First-principles data

* Ga2ZnGeAs4 (space group I-4): r2SCAN total magnetic moment 0.00 μB per formula unit
* ZnGdSbO (space group P4/nmm): r2SCAN total spin moment 0.00 μB/formula unit
* V3Ti2S4Se6 (space group P3m1): HSE06 (remark: another spin order may be lower) total magnetic moment 3.21 μB/formula unit
* PuY2Na3Se6 (space group C2/m): r2SCAN+rVV10 magnetic moment per formula unit 0.00 μB
* InCo5La12 (space group Immm): r2SCAN magnetic moment per formula unit 0.68 μB
* SnFeNa2S4 (space group Fmm2): PBEsol total magnetic moment 0.00 μB/formula unit
* WIr (space group P4/mmm): PBE magnetic moment 0.00 μB per formula unit
* PuRbSbO6 (space group Imma): r2SCAN net magnetic moment per formula unit 0.00 μB
* ZrHf12N7 (space group R-3): PBEsol net moment 0.00 μB per formula unit
* MgHgPtGd (space group F-43m): PBEsol+U (remark: another spin order may be lower) magnetic moment per formula unit 7.25 μB
* MnZrO3 (space group R-3): r2SCAN magnetic moment 0.00 μB/formula unit
* Tl5Sm2Li9 (space group C2): r2SCAN (remark: 4f moments left out) net moment 0.00 μB/formula unit
* Ba3Ti2O6 (space group I4/mmm): r2SCAN+U magnetic moment per formula unit 1.38 μB
* GaScZn3O6 (space group R3m): r2SCAN net moment 0.00 μB per formula unit
* VLi2K3F9 (space group Amm2): PBE+U (remark: another spin order may be lower) net moment 1.01 μB per formula unit
* wulfenite (PbMoO4) (space group I41/a): r2SCAN+rVV10 net moment 0.00 μB per formula unit